Simulation summary

We ran HSE06 with r2SCAN's spin-orbit shift on monolayer BiOBr stacked on monolayer GaS and found that its calculated Eg(GaS) is 3.297 eV and its calculated Eg(BiOBr) is 3.083 eV.

When VLaSi₃ (P6₃/mmc) is calculated with r2SCAN (remark: The state that began with all its spins parallel has lost its moments, and lies 71 meV per spin above this order in r2SCAN, which is far less than parallel spins do in the model. So its spins don't follow the model, and none of these values can be relied on), the AFM ordering temperature (TN) is 574 K, the magnetic transition temperature from mean-field theory (MFT) is 977 K, the magnon bandwidth is 467 meV, the maximum spin wave speed c_max is 140 km s⁻¹ and the smallest spin wave velocity is 100 km s⁻¹.

We ran r2SCAN+U on LiCaCeCl6 (P-31c) and found that its hull distance is 44 meV per atom and its density ρ is 2.77 g/cc.

We ran r2SCAN on SnInLi₂ (Pmmn) and found that its imaginary dielectric function ε2 (interband only) at 3 eV is 11 and its imaginary dielectric function ε2 (interband only) at 5 eV is 3.9.

We ran r2SCAN+rVV10 on C16H18BrNO4 (P21) and found that its hull distance is 297 meV per atom, its cohesive energy per atom is 4.74 eV atom⁻¹ and its density ρ is 1.58 g/cc.

We ran PET-OMat-S (machine-learned potential) on SnZnO₃ (C2/m) and found that its G_VRH is 51.64 GPa, its Hill-averaged Young's modulus is 135.8 GPa, its Poisson's ratio νH in the Hill approximation is 0.314, its aggregate compressional wave velocity VP is 5.625 km s⁻¹, its transverse acoustic velocity vT in polycrystalline form is 2.927 km s⁻¹ and its elastic Debye temperature θD is 417.0 K.

When Pt₂MgAgO₆ (Cmmm) is calculated with r2SCAN, the magnitude of the spin contribution to the silver magnetic moment in the presence of SOC is 0.38 Bohr magnetons.

We ran PET-OMat-S (machine-learned potential) on Au₄V₃Nb (I4/mmm) and found that its ΔEf is 0.02 eV atom⁻¹.

When K10PbHf3Mo12O48 (R-3) is calculated with r2SCAN, the number of 3p electrons per potassium atom in filled states is 6.0, the barycentre of the filled part of the K 3p band referenced to the valence band edge Ev is -11.80 eV, the number of 6s electrons per lead atom in filled states is 1.9, the barycentre of the filled part of the Pb 6s band referenced to the valence band edge Ev is -4.79 eV, the number of 6p electrons per lead atom in filled states is 0.8 and the barycentre of the filled part of the Pb 6p band referenced to the valence band edge Ev is -3.50 eV.

We ran r2SCAN on La4RuZn3 (I4/mmm) and found that its minimum La–Ru interatomic distance is 3.15 angstrom and its minimum La–Zn interatomic distance is 3.15 angstrom.

We ran r2SCAN+rVV10 on amorphous Al₀.₅₅Ba₀.₃₅B₀.₁O₁.₃₃ (remark: a learned potential made the glass; this method failed its lab check; its conductivities tend to be low) and found that its Allen–Feldman thermal conductivity κAF at T = 100 K is 0.325 W/m-K, its Allen–Feldman thermal conductivity κAF at T = 150 K is 0.437 W/m-K, its Allen–Feldman thermal conductivity κAF at T = 200 K is 0.515 W/m-K, its Allen–Feldman thermal conductivity κAF at T = 250 K is 0.570 W/m-K, its Allen–Feldman thermal conductivity κAF at T = 400 K is 0.659 W/m-K and its Allen–Feldman thermal conductivity κAF at T = 500 K is 0.688 W/m-K.

We ran r2SCAN+U+rVV10 on NiSnF6·6H2O (R-3) and found that its hull distance is 0.0 meV per atom, its density ρ is 2.53 g/cc and its ΔHf (incl. SOC) is -1.570 eV atom⁻¹.

When BaInZn2Ge (Imm2) is calculated with AM05, the ΔEf is -0.34 eV atom⁻¹.

We ran PBEsol+DMFT on PtRhMo₂ (Cmmm) and found that its highest long-lived on-site d-electron moment in the paramagnetic (PM) phase is 0.116 Bohr magnetons, its largest equal-time local magnetic moment of any d shell is 1.774 Bohr magnetons and its quasiparticle mass enhancement factor m*/mb is 1.132.

We ran HSE06 on PdLiF₆ (R-3) and found that its calculated direct band gap is 1.31 eV.

When Na2CuMnCl6 (P1) is calculated with r2SCAN+U shifted to the HSE06 gap, the calculated energy difference ΔE (absorption onset minus band gap) is 0.09 eV, the lowest photon energy with direct absorption coefficient α_dir ≥ 10 μm⁻¹ is 2.33 eV, the α at 589 nm (direct transitions only) is 0.00 per μm and the ideal solar conversion efficiency of a 0.5 micron thick PV cell without phonon-assisted absorption is 9.1 %.

When amorphous SiH (atomic ratio Si:H = 56:44, ρ = 2.072 g/cm³) is calculated with r2SCAN (remark: a learned potential made the glass), the static dielectric constant ε0 is 11.725.

When NaN₃(01-12) [R-3m] with a Zr(10-11) [P6₃/mmc] overlayer is calculated with r2SCAN+rVV10, the shortest distance across the interface is 1.99 angstrom and the interface dipole Δ is 1.30 eV.

We ran r2SCAN+rVV10 on SeF (P1) and found that its average volume of selenium atoms by Bader partitioning is 24.7 Å³ and its average volume of fluorine atoms by Bader partitioning is 14.7 Å³.

When Zr on the Ca site in ordered Ba₀.₅Ca₀.₅Au (P4/mmm) (1 in 8) is calculated with LDA (remark: doubtful: it includes the strain energy of another functional's geometry), the energy of substitution is 0.71 eV.

When Al₆Fe₅Cr (Cmmm) is calculated with r2SCAN, the average Bader charge of Cr is -0.26 e, the average Bader charge of Fe is -0.99 e and the average Bader charge of Al is 0.86 e.

When SnPdF₆ (P-31c) (at 600 K) is calculated with r2SCAN, the κL is 2.1 W/m-K, the κL (isotopically pure) is 2.1 W/m-K, the lattice thermal conductivity at a grain size of 100 nm is 1.8 W/m-K, the lattice contribution to the thermal diffusivity is 0.72 mm²/s, the isochoric heat capacity Cv is 2.87 MJ/(m³ K) and the heat-capacity-weighted anharmonic linewidth-to-frequency ratio in percent is 7.0.

When B35 SnCo is calculated with r2SCAN, the rms vibrational amplitude of cobalt in the c direction at 298 K is 0.079 angstrom, the rms thermal displacement of Co atoms normal to the c axis at 298 K is 0.075 angstrom, the rms vibrational amplitude of tin in the c direction at 298 K is 0.076 angstrom and the rms thermal displacement of Sn atoms normal to the c axis at 298 K is 0.077 angstrom.

We ran r2SCAN on LuYPd4Al2 (P-6m2) and found that its ab-plane electron-phonon resistivity at 300 K is 12.90 uOhm cm, its phonon resistivity ρph parallel to c at T = 300 K is 23.72 uOhm cm, its λe-ph is 0.335 and its electronic mean free path at T = 300 K is 8.463 nm.